We ran r2SCAN on Pd₈Ga₂S (C2/m) and found that its conventional cell volume is 328.7 Å³ and its number of atoms in the cell is 22.